| crystal | symmetry | method | result |
|---|---|---|---|
| triclinic TeSe₂ | P1, No. 1 | r2SCAN+rVV10 and r2SCAN | αe 0.182; polaronic binding energy of a conduction electron 2.7 meV; polaron effective mass m*p (electron) 0.18 m₀; average energy of the polar longitudinal-optic modes 15 meV |
| orthorhombic MgCl₂·H₂O | Pnma, No. 62 | r2SCAN+rVV10 and r2SCAN | αe 2.31; polaronic binding energy of a conduction electron 114 meV; polaron effective mass m*p (electron) 0.63 m₀; average energy of the polar longitudinal-optic modes 48 meV |
| 27H-SiC | P3m1 | r²SCAN | αe 0.471; polaronic binding energy of a conduction electron 57 meV; polaron effective mass m*p (electron) 0.61 m₀; average energy of the polar longitudinal-optic modes 121 meV |
| tetragonal SrHfN₂ | P4/nmm, No. 129 | r²SCAN | αe 1.46; polaronic binding energy of a conduction electron 74 meV; polaron effective mass m*p (electron) 0.56 m₀; Fröhlich coupling constant α for holes 2.03; hole-polaron binding energy Eb 104 meV; effective mass of the hole polaron 1.3 m₀ |
| orthorhombic CaSn₂O₄ | Imma, No. 74 | r²SCAN | αe 1.80; polaronic binding energy of a conduction electron 98 meV; polaron effective mass m*p (electron) 0.81 m₀; Fröhlich coupling constant α for holes 2.11; hole-polaron binding energy Eb 119 meV; effective mass of the hole polaron 1.3 m₀ |
| tetragonal ordered Hg₀.₅Zn₀.₅S | I-42d, No. 122 | r²SCAN | αe 0.609; polaronic binding energy of a conduction electron 16 meV; polaron effective mass m*p (electron) 0.13 m₀; Fröhlich coupling constant α for holes 1.29; hole-polaron binding energy Eb 34 meV; average energy of the polar longitudinal-optic modes 25 meV |
| orthorhombic BaBAsS₄ | Pnma, No. 62 | r2SCAN+rVV10 and r2SCAN | αe 2.15; polaronic binding energy of a conduction electron 54 meV; polaron effective mass m*p (electron) 1.2 m₀; Fröhlich coupling constant α for holes 3.05; hole-polaron binding energy Eb 78 meV; effective mass of the hole polaron 3.3 m₀ |
| orthorhombic Ca₂NbO₃N | Cmc2₁, No. 36 | r²SCAN | αe 1.99; polaronic binding energy of a conduction electron 159 meV; polaron effective mass m*p (electron) 1.2 m₀; average energy of the polar longitudinal-optic modes 78 meV |
| rhombohedral BiRhF₆ | R-3, No. 148 | r²SCAN | αe 3.71; polaronic binding energy of a conduction electron 187 meV; polaron effective mass m*p (electron) 3.0 m₀; Fröhlich coupling constant α for holes 5.97; average energy of the polar longitudinal-optic modes 48 meV |
| TeO2 | Fdd2 | r²SCAN | αe 1.98; polaronic binding energy of a conduction electron 130 meV; polaron effective mass m*p (electron) 1.0 m₀; average energy of the polar longitudinal-optic modes 64 meV |
| orthorhombic RbCdBr₃ | Pnma, No. 62 | r2SCAN+rVV10 and r2SCAN | αe 2.55; polaronic binding energy of a conduction electron 46 meV; polaron effective mass m*p (electron) 0.57 m₀; average energy of the polar longitudinal-optic modes 17 meV |
| rhombohedral Li₃In₂(PO₄)₃ | - | r²SCAN | αe 2.67; polaronic binding energy of a conduction electron 180 meV; polaron effective mass m*p (electron) 0.98 m₀; average energy of the polar longitudinal-optic modes 65 meV |